[PET-OMat-S+D3(BJ) (machine-learned potential)] HfTi₂VO₈ (Cm): unit cell volume = 303.3 Å³, number of atoms in the cell = 24, volume per atom = 12.64 Å³
[PBE] SnSi₂C₃ (Imm2): unit cell volume = 146.3 Å³, number of atoms in the cell = 12
[MS2] Nb₂SiSb₃ (P4̄m2): unit cell volume (Z = 1) = 119.7 Å³
[PBEsol] In₂AlN₃ (P3̄m1): unit cell volume (Z = 1) = 66.84 Å³, volume per atom = 11.14 Å³
[r²SCAN] Ni2B (Fddd): unit cell volume = 409.9 Å³, number of atoms in the cell = 48, volume per atom = 8.540 Å³
[PBE] tin(IV) sulfide (Pa3̄): unit cell volume (Z = 4) = 261.1 Å³
[PBEsol] HfTi3S8 (C2/m): unit cell volume = 453.7 Å³, number of formula units Z = 2, volume per atom = 18.90 Å³
[r²SCAN] Li₆SrRh₂ (P6/mmm): unit cell volume (9 atoms) = 158.5 Å³